DFT results

[LDA] Pd2CuSn (No. 139), -4.5% biaxial strain in the (010) plane, other dimensions held: calculated energy gap = 0.00 eV
[MN15-L] BaSn2 (Imma): calculated energy gap = 0.00 eV
[HSE06] Ti6VO12 (P1): calculated energy gap = 1.52 eV
[r2SCAN] MgNi2In (No. 123): calculated energy gap = 0.00 eV
[TASK] MoCo3Ni4 (No. 139): calculated energy gap = 0.00 eV
[HSE06] MgMnSi4O10 (No. 130): calculated energy gap = 4.41 eV
[HSE06+D3(BJ)] arsenic trisulfide (As2S3) (No. 62): calculated energy gap = 1.83 eV [experiment: As2S3 (amorphous): optical gap = 2.34 eV (optical absorption)]
[HSE03] Sn2CSi5 (No. 35): calculated energy gap = 0.00 eV